Calculated properties

Ba2VN3 (Cmce), T = 600 K
functional: DFT-r2SCAN
median speed (heat carriers along the worst direction): 1.8 km/s
median lifetime (heat carriers along the worst direction): 4.4 ps

interfacial B_Si in the rough model of SiO2 on Si(001), 2D concentration of 1.69×10¹⁴ atoms per cm²
functional: DFT-HSE06
remark: a nearly equal site gives another shift; an idealized interface; this method failed its lab check
segregation energy (from the interior of Si): 0.02 eV